DFT results

When Tl2SnO3 [Pnma] is calculated with HSE06 + SOC, the undoped conductivity over relaxation time (a, 900 K) is 0.00016 ×10¹⁸ per Ω m s, the undoped conductivity over relaxation time (b, 900 K) is 0.00069 ×10¹⁸ per Ω m s and the undoped conductivity over relaxation time (c, 900 K) is 0.00016 ×10¹⁸ per Ω m s.
When Ba₂ZnBiP [P2₁/m] is calculated with r²SCAN + SOC (remark: The undoped crystal's own electrons and holes change the coefficient by 10 μV/K or more up to 10¹⁸ per cm³ at 600 K and up to 10¹⁹ at 900 K, and the second set's often at heavier doping and lower temperature too. Those values hang on the gap, and on giving electrons and holes the same relaxation time. r2SCAN usually makes a gap too narrow. HSE06 gives these bands a gap of 0.64 eV), the undoped conductivity over relaxation time (best conducting, 300 K) is 0.0016 ×10¹⁸ per Ω m s, the undoped conductivity over relaxation time (best conducting, 600 K) is 0.29 ×10¹⁸ per Ω m s, the undoped conductivity over relaxation time (best conducting, 900 K) is 2.0 ×10¹⁸ per Ω m s, the undoped conductivity over relaxation time (second, 300 K) is 0.00042 ×10¹⁸ per Ω m s, the undoped conductivity over relaxation time (second, 600 K) is 0.069 ×10¹⁸ per Ω m s and the undoped conductivity over relaxation time (second, 900 K) is 0.45 ×10¹⁸ per Ω m s.
We ran HSE06 + SOC on 2H delafossite copper indium oxide and found that its undoped conductivity over relaxation time (a, 900 K) is 0.00050 ×10¹⁸ per Ω m s and its undoped conductivity over relaxation time (c, 900 K) is 0.00036 ×10¹⁸ per Ω m s.
We ran r²SCAN + SOC on Ruddlesden-Popper Ba₃Zr₂S₇ [I4/mmm] (remark: The undoped crystal's own electrons and holes change the coefficient by 10 μV/K or more up to 10¹⁸ per cm³ at 600 K and up to 10¹⁹ at 900 K, and the second set's often at heavier doping and lower temperature too. Those values, of which some even have their sign reversed, hang on the gap, and on giving electrons and holes the same relaxation time. r2SCAN usually makes a gap too narrow. HSE06 gives these bands a gap of 1.24 eV) and found that its undoped conductivity over relaxation time (600 K) is 0.0052 ×10¹⁸ per Ω m s and its undoped conductivity over relaxation time (900 K) is 0.12 ×10¹⁸ per Ω m s.
We ran r²SCAN + SOC on diindium pentatelluride (In₂Te₅) [I4/m] (remark: The undoped crystal's own electrons and holes change the coefficient by 10 μV/K or more up to 10¹⁸ per cm³ at 900 K, and the second set's often at heavier doping and lower temperature too. Those values hang on the gap, and on giving electrons and holes the same relaxation time. r2SCAN usually makes a gap too narrow. HSE06 gives these bands a gap of 1.45 eV) and found that its undoped conductivity over relaxation time (a, 600 K) is 0.00018 ×10¹⁸ per Ω m s, its undoped conductivity over relaxation time (a, 900 K) is 0.015 ×10¹⁸ per Ω m s, its undoped conductivity over relaxation time (c, 600 K) is 0.00027 ×10¹⁸ per Ω m s and its undoped conductivity over relaxation time (c, 900 K) is 0.021 ×10¹⁸ per Ω m s.
We ran r²SCAN + SOC on BaHfOS2 [P4/mmm] and found that its undoped conductivity over relaxation time (900 K) is 0.0010 ×10¹⁸ per Ω m s.
When NdPdAs [P6₃/mmc] is calculated with HSE06, the undoped conductivity over relaxation time (300 K) is 70 ×10¹⁸ per Ω m s, the undoped conductivity over relaxation time (600 K) is 75 ×10¹⁸ per Ω m s and the undoped conductivity over relaxation time (900 K) is 83 ×10¹⁸ per Ω m s.
We ran r²SCAN + SOC on Cu₂SnSe₂S [Cmc2₁] (remark: The undoped crystal's own electrons and holes change the coefficient by 10 μV/K or more up to 10¹⁹ per cm³ at 300 K, up to 10²⁰ at 600 K and up to 10²⁰ at 900 K, and the second set's often at heavier doping and lower temperature too. Those values, of which some even have their sign reversed, hang on the gap, and on giving electrons and holes the same relaxation time. r2SCAN usually makes a gap too narrow. HSE06 gives these bands a gap of 0.43 eV) and found that its undoped conductivity over relaxation time (c, 300 K) is 0.84 ×10¹⁸ per Ω m s, its undoped conductivity over relaxation time (c, 600 K) is 2.6 ×10¹⁸ per Ω m s and its undoped conductivity over relaxation time (c, 900 K) is 5.3 ×10¹⁸ per Ω m s.
We ran r²SCAN + SOC on La6CrO12 [R-3] (remark: The undoped crystal's own electrons and holes change the coefficient by 10 μV/K or more up to 10¹⁹ per cm³ at 900 K, and the second set's often at heavier doping and lower temperature too. Those values hang on the gap, and on giving electrons and holes the same relaxation time. r2SCAN usually makes a gap too narrow. HSE06 gives these bands a gap of 2.03 eV; The holes are so heavy that they may hop rather than move in bands, which the calculation assumes) and found that its undoped conductivity over relaxation time (600 K) is 0.00020 ×10¹⁸ per Ω m s and its undoped conductivity over relaxation time (900 K) is 0.0090 ×10¹⁸ per Ω m s.
When K₄BeAs₂ [R3̄m] is calculated with r²SCAN + SOC (remark: The undoped crystal's own electrons and holes change the coefficient by 10 μV/K or more up to 10¹⁸ per cm³ at 900 K, and the second set's often at heavier doping and lower temperature too. Those values hang on the gap, and on giving electrons and holes the same relaxation time. r2SCAN usually makes a gap too narrow. HSE06 gives these bands a gap of 1.55 eV; The holes are so heavy that they may hop rather than move in bands, which the calculation assumes), the undoped conductivity over relaxation time (900 K) is 0.0041 ×10¹⁸ per Ω m s.
We ran r²SCAN + SOC on Cu₂CdO₄ [I4₁/a] (remark: The undoped crystal's own electrons and holes change the coefficient by 10 μV/K or more up to 10¹⁹ per cm³ at 600 K and up to 10²⁰ at 900 K, and the second set's often at heavier doping and lower temperature too. Those values, of which some even have their sign reversed, hang on the gap, and on giving electrons and holes the same relaxation time. r2SCAN usually makes a gap too narrow. HSE06 gives these bands a gap of 1.76 eV) and found that its undoped conductivity over relaxation time (a, 300 K) is 3.6e-05 ×10¹⁸ per Ω m s, its undoped conductivity over relaxation time (a, 600 K) is 0.032 ×10¹⁸ per Ω m s, its undoped conductivity over relaxation time (a, 900 K) is 0.38 ×10¹⁸ per Ω m s, its undoped conductivity over relaxation time (c, 300 K) is 2.6e-05 ×10¹⁸ per Ω m s, its undoped conductivity over relaxation time (c, 600 K) is 0.022 ×10¹⁸ per Ω m s and its undoped conductivity over relaxation time (c, 900 K) is 0.26 ×10¹⁸ per Ω m s.
When CaCu4As2 [R-3m] is calculated with r²SCAN + SOC (remark: The undoped crystal's own electrons and holes change the coefficient by 10 μV/K or more up to 10²¹ per cm³ at 300 K, up to 10²¹ at 600 K and up to 10²¹ at 900 K, and the second set's often at heavier doping and lower temperature too. Those values, of which some even have their sign reversed, hang on the overlap, and on giving electrons and holes the same relaxation time. r2SCAN can close a real gap. HSE06 gives these bands no gap), the undoped conductivity over relaxation time (a, 300 K) is 220 ×10¹⁸ per Ω m s, the undoped conductivity over relaxation time (a, 600 K) is 220 ×10¹⁸ per Ω m s, the undoped conductivity over relaxation time (a, 900 K) is 220 ×10¹⁸ per Ω m s, the undoped conductivity over relaxation time (c, 300 K) is 180 ×10¹⁸ per Ω m s, the undoped conductivity over relaxation time (c, 600 K) is 180 ×10¹⁸ per Ω m s and the undoped conductivity over relaxation time (c, 900 K) is 180 ×10¹⁸ per Ω m s.
We ran r²SCAN + SOC on AgAuIn2O4 [P-6m2] (remark: The undoped crystal's own electrons and holes change the coefficient by 10 μV/K or more up to 10²⁰ per cm³ at 300 K, up to 10²¹ at 600 K and up to 10²¹ at 900 K, and the second set's often at heavier doping and lower temperature too. Those values hang on the overlap, and on giving electrons and holes the same relaxation time. r2SCAN can close a real gap. HSE06 gives these bands a gap of 0.59 eV) and found that its undoped conductivity over relaxation time (a, 300 K) is 7.3 ×10¹⁸ per Ω m s, its undoped conductivity over relaxation time (a, 600 K) is 12 ×10¹⁸ per Ω m s, its undoped conductivity over relaxation time (a, 900 K) is 17 ×10¹⁸ per Ω m s, its undoped conductivity over relaxation time (c, 300 K) is 4.5 ×10¹⁸ per Ω m s, its undoped conductivity over relaxation time (c, 600 K) is 7.8 ×10¹⁸ per Ω m s and its undoped conductivity over relaxation time (c, 900 K) is 11 ×10¹⁸ per Ω m s.
We ran r²SCAN + SOC on SrCu₂SiSe₄ [I222] (remark: The undoped crystal's own electrons and holes change the coefficient by 10 μV/K or more up to 10¹⁸ per cm³ at 900 K, and the second set's often at heavier doping and lower temperature too. Those values hang on the gap, and on giving electrons and holes the same relaxation time. r2SCAN usually makes a gap too narrow. HSE06 gives these bands a gap of 1.31 eV) and found that its undoped conductivity over relaxation time (300 K) is 2.8e-06 ×10¹⁸ per Ω m s, its undoped conductivity over relaxation time (600 K) is 0.0046 ×10¹⁸ per Ω m s and its undoped conductivity over relaxation time (900 K) is 0.068 ×10¹⁸ per Ω m s.
When ZrTiSe4 [P2/m] is calculated with HSE06 + SOC, the undoped conductivity over relaxation time (300 K) is 0.018 ×10¹⁸ per Ω m s, the undoped conductivity over relaxation time (600 K) is 0.57 ×10¹⁸ per Ω m s and the undoped conductivity over relaxation time (900 K) is 2.5 ×10¹⁸ per Ω m s.
We ran HSE06 + SOC on YMgInS₄ [Imma] and found that its undoped conductivity over relaxation time (900 K) is 0.00017 ×10¹⁸ per Ω m s.
When CuIn₃Sb₂Te₂ [P4̄m2] is calculated with r²SCAN + SOC (remark: The undoped crystal's own electrons and holes change the coefficient by 10 μV/K or more up to 10¹⁹ per cm³ at 300 K, up to 10¹⁹ at 600 K and up to 10²⁰ at 900 K, and the second set's often at heavier doping and lower temperature too. Those values, of which some even have their sign reversed, hang on the gap, and on giving electrons and holes the same relaxation time. r2SCAN usually makes a gap too narrow), the undoped conductivity over relaxation time (300 K) is 0.35 ×10¹⁸ per Ω m s, the undoped conductivity over relaxation time (600 K) is 0.98 ×10¹⁸ per Ω m s and the undoped conductivity over relaxation time (900 K) is 2.1 ×10¹⁸ per Ω m s.
We ran r²SCAN + SOC on Ba₂Ag₂HfSe₅ [C2/m] (remark: The undoped crystal's own electrons and holes change the coefficient by 10 μV/K or more up to 10¹⁸ per cm³ at 600 K and up to 10¹⁹ at 900 K, and the second set's often at heavier doping and lower temperature too. Those values, of which some even have their sign reversed, hang on the gap, and on giving electrons and holes the same relaxation time. r2SCAN usually makes a gap too narrow. HSE06 gives these bands a gap of 0.85 eV) and found that its undoped conductivity over relaxation time (best conducting, 300 K) is 0.00061 ×10¹⁸ per Ω m s, its undoped conductivity over relaxation time (best conducting, 600 K) is 0.12 ×10¹⁸ per Ω m s, its undoped conductivity over relaxation time (best conducting, 900 K) is 0.88 ×10¹⁸ per Ω m s, its undoped conductivity over relaxation time (second, 300 K) is 0.00019 ×10¹⁸ per Ω m s, its undoped conductivity over relaxation time (second, 600 K) is 0.033 ×10¹⁸ per Ω m s and its undoped conductivity over relaxation time (second, 900 K) is 0.22 ×10¹⁸ per Ω m s.
When Li₃CuO₃ [P4₂/mnm] is calculated with r²SCAN + SOC (remark: The undoped crystal's own electrons and holes change the coefficient by 10 μV/K or more up to 10¹⁸ per cm³ at 900 K, and the second set's often at heavier doping and lower temperature too. Those values hang on the gap, and on giving electrons and holes the same relaxation time. r2SCAN usually makes a gap too narrow; The holes are so heavy that they may hop rather than move in bands, which the calculation assumes), the undoped conductivity over relaxation time (900 K) is 0.00097 ×10¹⁸ per Ω m s.
When chalcopyrite CdSiSb₂ is calculated with HSE06 + SOC, the undoped conductivity over relaxation time (a, 600 K) is 0.00054 ×10¹⁸ per Ω m s, the undoped conductivity over relaxation time (a, 900 K) is 0.020 ×10¹⁸ per Ω m s, the undoped conductivity over relaxation time (c, 600 K) is 0.00064 ×10¹⁸ per Ω m s and the undoped conductivity over relaxation time (c, 900 K) is 0.022 ×10¹⁸ per Ω m s.
When BiGeTe₃ [C2/m] is calculated with HSE06 + SOC, the undoped conductivity over relaxation time (third, 300 K) is 3.1 ×10¹⁸ per Ω m s, the undoped conductivity over relaxation time (third, 600 K) is 7.4 ×10¹⁸ per Ω m s and the undoped conductivity over relaxation time (third, 900 K) is 12 ×10¹⁸ per Ω m s.
We ran r²SCAN + SOC on MoAlB MAB phase (remark: The undoped crystal's own electrons and holes change the coefficient by 10 μV/K or more up to 10²¹ per cm³ at 300 K, up to 10²¹ at 600 K and up to 10²¹ at 900 K, and the second set's often at heavier doping and lower temperature too. Those values, of which some even have their sign reversed, hang on the overlap, and on giving electrons and holes the same relaxation time. r2SCAN can close a real gap. HSE06 gives these bands no gap) and found that its undoped conductivity over relaxation time (300 K) is 190 ×10¹⁸ per Ω m s, its undoped conductivity over relaxation time (600 K) is 190 ×10¹⁸ per Ω m s and its undoped conductivity over relaxation time (900 K) is 190 ×10¹⁸ per Ω m s.
When NiO2 [R-3m] is calculated with r²SCAN+U + SOC (remark: The undoped crystal's own electrons and holes change the coefficient by 10 μV/K or more up to 10¹⁸ per cm³ at 900 K, and the second set's often at heavier doping and lower temperature too. Those values hang on the gap, and on giving electrons and holes the same relaxation time. HSE06 gives these bands a gap of 2.56 eV), the undoped conductivity over relaxation time (900 K) is 0.0023 ×10¹⁸ per Ω m s.
We ran HSE06 + SOC on ordered GaSb₀.₅P₀.₅ [I4̄2d] and found that its undoped conductivity over relaxation time (a, 900 K) is 0.00088 ×10¹⁸ per Ω m s and its undoped conductivity over relaxation time (c, 900 K) is 0.00077 ×10¹⁸ per Ω m s.